Simulation summary

Crystal; Space group; Case; Theory; Remark; Result; experimental value
Sr3Ag2Fe2O5S2; I4/mmm; -; r2SCAN; -; "average partial charge on silver by Bader partitioning 0.31 e; average partial charge on strontium by Bader partitioning 1.59 e; average partial charge on iron by Bader partitioning 1.73 e; average partial charge on oxygen by Bader partitioning -1.34 e; average partial charge on sulfur by Bader partitioning -1.08 e"; -
CaY6S8; Fm-3m; -; r2SCAN; -; "unscreened Drude plasma energy 4.72 eV; energy of the lowest-lying plasmon 2.19 eV; width of the transparency window above the plasmon 1.47 eV; localized surface plasmon resonance quality factor −ε_1/ε_2 at 633 nm 1.3; percentage of solar radiation absorbed by an opaque slab 46 %; fraction of daylight transmitted by a 10-nm-thick film 89 %"; -
Cs2LaPaS4; P2/m; -; r2SCAN+rVV10; -; formation energy -1.94 eV atom⁻¹; -
Dy3CuGeSe7; P6_3; nickel-on-copper substitution (Ni_{Cu}); r2SCAN with HSE06 band edges; -; "no. of unpaired electrons for defect charge +1 2; no. of unpaired electrons for defect charge 0 1; no. of unpaired electrons for defect charge -1 0.00"; -
Ba2BiScO6; Fm-3m; -; r2SCAN; -; "F_vib including zero-point energy at 50 K 51 meV atom⁻¹; F_vib including zero-point energy at 100 K 49 meV atom⁻¹; F_vib including zero-point energy at 200 K 35 meV atom⁻¹; F_vib including zero-point energy at 298 K 13 meV atom⁻¹; F_vib including zero-point energy at 600 K -94 meV atom⁻¹; F_vib including zero-point energy at 1000 K -293 meV atom⁻¹"; -
Rb3BaZn2F9; P-3m1; -; r2SCAN shifted to the HSE06 gap; -; "refractive index n (λ → ∞) 1.48; electronic dielectric constant 2.18; n at 589 nm 1.48; long-wavelength refractive-index anisotropy 0.011; Δn at 589 nm 0.012; Abbe value 92"; -
ordered ZrSn0.5Si1.5; C222_1; -; r2SCAN; -; magnetization M 0.00 μB per atom; -
ReTeS; F-43m; -; r2SCAN with spin–orbit coupling; The undoped crystal's own electrons and holes change the coefficient by 10 μV/K or more up to 10¹⁹ per cm³ at 300 K, up to 10¹⁹ at 600 K and up to 10²⁰ at 900 K, and the second set's often at heavier doping and lower temperature too. Those values hang on the gap, and on giving electrons and holes the same relaxation time. r2SCAN usually makes a gap too narrow. HSE06 gives these bands a gap of 0.43 eV; "Seebeck coefficient α at 300 K without doping 42 μV/K; Seebeck coefficient α at 600 K without doping 95 μV/K; Seebeck coefficient α at 900 K without doping 122 μV/K"; -
AcAmN2; R-3m; -; r2SCAN; -; volume 18.1 Å3/atom; -
Ba2PdZn4Ga3; P-4m2; -; r2SCAN; -; formation energy -0.41 eV atom⁻¹; -
LaSiO3F; P-62c; T = 300 K; r2SCAN; -; "wavenumber below which vibrational modes carry 50% of the heat current 46 cm-1; wavenumber below which vibrational modes carry 90% of the heat current 246 cm-1"; -
ZnSiP2; P-4m2; -; r2SCAN; -; volume 18.9 Å3/atom; -
TaNbMo4; Cmmm; -; r2SCAN; -; density of states at the Fermi level 0.41 per eV per atom; -
ScMnPd14; P4/mmm; -; r2SCAN; -; "average partial charge on scandium by Bader partitioning 1.66 e; average partial charge on manganese by Bader partitioning 0.98 e; average partial charge on palladium by Bader partitioning -0.19 e"; -
La5Te7; C2/m; -; r2SCAN+rVV10; -; bulk modulus B_0 48 GPa; -
YSe2Cl2; C2/m; -; r2SCAN+rVV10; -; "electron effective mass along [100] 0.61 m_e; effective mass of electrons along the ab-plane normal 0.69 m_e"; -
BaCa2O3; P-3m1; -; r2SCAN; -; "self-trapped hole (STH) binding energy 0.41 eV; hole polaron level depth (ε_pol − E_VBM) 1.38 eV"; -
Pb2NpO5; Immm; -; r2SCAN+U; -; volume 16.4 Å3/atom; -
AlHfTaO6; P4_2nm; -; r2SCAN+D3(BJ)-ATM; -; hole effective mass m_h* harmonically averaged over directions 1.958 m_e; -
K2PtCl4; P4/mmm; -; r2SCAN+rVV10 shifted to the HSE06 gap; -; "n(E ⊥ c) at 589 nm 1.83; c-axis refractive index at 589 nm 1.66"; refractive index = 1.69 (at 589 nm, in the basal plane), refractive index = 1.553 (at 589 nm, along c)
P42/mnm MgF2(110) on C2/c Y2SiO5(10-1); -; -; r2SCAN+rVV10 with HSE06 band edges; -; "hole barrier from MgF2 into Y2SiO5 -3.67 eV; electron barrier from Y2SiO5 into MgF2 -0.594 eV"; -
C8Br8O2Te2; P-1; -; HSE06+D3; -; theoretical energy band gap 1.57 eV; -
Hf6RuSn2; P-62m; -; r2SCAN; -; average interband contribution to Im(ε) in the 800–2500 nm range 28; -
Cs2HfSeS2; Cmcm; -; r2SCAN+rVV10; -; "absolute value of the nuclear quadrupole coupling constant of hafnium 1201 MHz; maximum hafnium nuclear quadrupole resonance (NQR) frequency 254 MHz; EFG tensor eigenvalue V_zz for Se -2.26 ×10²¹ V/m²; Se-site field-gradient asymmetry parameter 0.44; EFG tensor eigenvalue V_zz for S 0.28 ×10²¹ V/m²; S-site field-gradient asymmetry parameter 0.04"; -